crystal, space group, method, remark, total spin moment [μB per formula unit]
MnAg, R-3m, DFT (LDA), not the ground state, 3.64
GaGeSb, P-3m1, r2SCAN+rVV10, -, 0.00
Y4MnFe3O12, P-1, DFT-r2SCAN, -, 1.0
HgGaTe2Cl, Cm, r2SCAN+rVV10, -, 0.00
MnFeB8, P2/m, DFT (LDA), -, 0.37
smithsonite (ZnCO3), R-3c, DFT-PBE, -, 0.00
silicon pyrophosphate, P63/m, DFT-r2SCAN, -, 0.00
RbCoBiCl6, P312, DFT-PBEsol, another spin order may be lower, 3.00
GdPdAl, P-62m, DFT-HSE06, -, 7.39
NiAl6TiO12, R-3, DFT-r2SCAN, -, 0.00
NdTiNbO6, P21/c, DFT-r2SCAN, 4f moments left out, 0.00
Mn(C4H4N2)2(SeCN)2, C2/m, r2SCAN+rVV10, -, 0.00
Sc5GeTe4, R-3m, r2SCAN+rVV10, -, 0.00
FePd2Pt2, Cm, HSE12, another spin order may be lower, 5.12
PaSiTe, I4/mmm, r2SCAN+rVV10, -, 0.00
K2Si3Cl14, Pm, r2SCAN+rVV10, -, 0.00
LiCrGe2O6, C2/c, r2SCAN+rVV10, -, 3.0
Ta2NbN3, P-62m, DFT-r2SCAN, -, 0.00
Sr2SnGe3(PO4)6, P-1, r2SCANh, -, 0.00
ScAlCO, P63mc, DFT-r2SCAN, -, 0.00
BeMnAl2O6, P21, r2SCAN+U, -, 0.00
uranium trioxide, Pm-3m, DFT-r2SCAN, -, 0.00
Pb17PdTi6O36, Cm, r2SCAN+rVV10, -, 0.00
Co3Pd3Sb2, P4mm, SCAN, another spin order may be lower, 4.93
YAl3N4, Cmc21, DFT-r2SCAN, -, 0.00
Ru2O2F3, C2/c, DFT-r2SCAN, -, 0.00
Ni2Ga3, P-3m1, DFT-r2SCAN, -, 0.00
HfFeS2, P-31m, DFT (LDA), not the ground state, 2.35
MnAu6In, C2/m, DFT-r2SCAN, -, 4.41
C-type VP3O9, Cc, r2SCAN+U, -, 2.00
Li2Zn2InGaP4, P3m1, DFT-HSE06, -, 0.00
vanadium monoselenide, R-3m, r2SCAN+rVV10, -, 0.00